When Li2TiCl6 (R-3) is calculated with r²SCAN+rVV10, the hole mass (in the ab plane) is 4.4 m_e and the hole mass (along c) is 0.71 m_e.

We ran r²SCAN+rVV10 on Sr$_9$As$_4$S$_{15}$ (R3m, No. 160) and found that its hole mass (in the ab plane) is 5.8 m_e and its hole mass (along c) is 2.1 m_e.

We ran r²SCAN+rVV10 on Ca3BiP (R-3c) and found that its hole mass (in the ab plane) is 0.70 m_e and its hole mass (along c) is 0.12 m_e.

We ran r²SCAN+rVV10 on RbBaDyBr6 (P-31c) and found that its hole mass (in the ab plane) is 8.3 m_e and its hole mass (along c) is 1.6 m_e.

When Sr3Mn2O8 (R-3m) is calculated with r²SCAN+U, the hole mass (in the ab plane) is 6.2 m_e.

We ran r²SCAN+rVV10 on Tl$_4$HgBr$_6$ (P4/mnc, No. 128) and found that its hole mass (in the ab plane) is 0.88 m_e and its hole mass (along c) is 0.48 m_e.

We ran r²SCAN+rVV10 on In$_4$IBrCl$_2$ (P2/m, No. 10) and found that its hole mass (along b) is 0.23 m_e, its hole mass (at 3° from the normal to the bc plane) is 0.30 m_e and its hole mass (at 3° from c) is 0.56 m_e.

When FrLiMgPo$_2$ (I$\bar{4}$m2, No. 119) is calculated with r²SCAN+rVV10, the hole mass (in the ab plane) is 1.8 m_e and the hole mass (along c) is 1.2 m_e.

When Ca$_3$OSe$_2$ (C2/c, No. 15) is calculated with r2SCAN, the hole mass (at 24° from the normal to the bc plane) is 1.2 m_e, the hole mass (along [10−1]) is 1.6 m_e and the hole mass (along b) is 1.7 m_e.

When WO3 (P-421m) is calculated with r2SCAN, the hole mass (in the ab plane) is 34 m_e and the hole mass (along c) is 0.90 m_e.

We ran r²SCAN+U on MgFe$_2$O$_4$ (Cmcm, No. 63) and found that its hole mass (along c) is 2.4 m_e, its hole mass (along b) is 2.9 m_e and its hole mass (along a) is 4.8 m_e.

We ran r2SCAN on Sr$_3$LaTa$_3$O$_{12}$ (R3m, No. 160) and found that its hole mass (in the ab plane) is 3.2 m_e and its hole mass (along c) is 4.0 m_e.

When SrHfS$_3$ (C2/m, No. 12) is calculated with r2SCAN, the hole mass (at 11° from the normal to the ab plane) is 0.39 m_e, the hole mass (along b) is 1.7 m_e and the hole mass (at 11° from a) is 2.8 m_e.

When KAg$_5$F$_8$ (P1, No. 1) is calculated with r2SCAN, the hole mass (at 3° from a) is 1.8 m_e and the hole mass (at 7° from b) is 3.7 m_e.

When CsPb$_2$MoF$_8$ (P$\bar{1}$, No. 2) is calculated with r²SCAN+U, the hole mass (at 2° from [110]) is 19 m_e.

When NiTiO3 (R3c) is calculated with r²SCAN+U, the hole mass (in the ab plane) is 5.0 m_e and the hole mass (along c) is 3.6 m_e.

We ran r²SCAN+U+rVV10 on TlBaMnCl$_5$ (C2/c, No. 15) and found that its hole mass (along a) is 1.7 m_e and its hole mass (along b) is 49 m_e.

When Sr$_3$WN$_4$ (Pmn2$_1$, No. 31) is calculated with r2SCAN, the hole mass (along b) is 1.6 m_e, the hole mass (along a) is 3.1 m_e and the hole mass (along c) is 4.1 m_e.

When LiBi$_3$O$_4$Br$_2$ (Amm2, No. 38) is calculated with r2SCAN, the hole mass (along b) is 1.1 m_e, the hole mass (along a) is 2.4 m_e and the hole mass (along c) is 3.8 m_e.

When C8H8Ag2N4O5S (P-1) is calculated with r²SCAN+rVV10, the hole mass (at 8° from a) is 8.8 m_e, the hole mass (at 16° from [1−11]) is 23 m_e and the hole mass (at 21° from [1−1−1]) is 35 m_e.

When In2VBr6 (R3) is calculated with r²SCAN+U+rVV10, the hole mass (in the ab plane) is 7.1 m_e and the hole mass (along c) is 16 m_e.

We ran r²SCAN+rVV10 on C7H7NO5 (P21/c) and found that its hole mass (at 7° from the normal to the bc plane) is 7.9 m_e, its hole mass (along b) is 22 m_e and its hole mass (at 7° from c) is 50 m_e.

When RbLiWBr6 (C2/c) is calculated with r²SCAN+U+rVV10, the hole mass (along b) is 4.1 m_e and the hole mass (along a) is 16 m_e.

When AgVF$_6$ (P4$_2$/mcm, No. 132) is calculated with r2SCAN, the hole mass (in the ab plane) is 3.6 m_e and the hole mass (along c) is 4.6 m_e.

When CsCe$_2$AgS$_5$ (I4/mcm, No. 140) is calculated with r²SCAN+rVV10, the hole mass (in the ab plane) is 0.94 m_e and the hole mass (along c) is 0.88 m_e.

We ran r²SCAN+rVV10 on KHoZnSe$_3$ (Cmcm, No. 63) and found that its hole mass (along a) is 0.25 m_e, its hole mass (along b) is 2.5 m_e and its hole mass (along c) is 2.7 m_e.

We ran r²SCAN+rVV10 on RbKBeBr$_4$ (P2$_1$/m, No. 11) and found that its hole mass (along b) is 0.54 m_e and its hole mass (at 6° from a) is 22 m_e.

We ran r²SCAN+rVV10 on Cs$_2$CuPS$_4$ (Fddd, No. 70) and found that its hole mass (along a) is 1.5 m_e, its hole mass (along c) is 3.7 m_e and its hole mass (along b) is 9.1 m_e.

We ran r2SCAN on Cu$_4$I$_2$BrCl (I$\bar{4}$2m, No. 121) and found that its hole mass (in the ab plane) is 1.2 m_e and its hole mass (along c) is 1.3 m_e.

When PbCdO$_3$ (Pnma, No. 62) is calculated with r2SCAN, the hole mass (along c) is 4.1 m_e, the hole mass (along a) is 4.5 m_e and the hole mass (along b) is 5.9 m_e.

We ran r²SCAN+U on CaMg14TiO16 (P4/mmm) and found that its hole mass (along c) is 19 m_e.

When Nd$_4$FeOS$_6$ (P6$_3$mc, No. 186) is calculated with r2SCAN, the hole mass (in the ab plane) is 38 m_e and the hole mass (along c) is 7.1 m_e.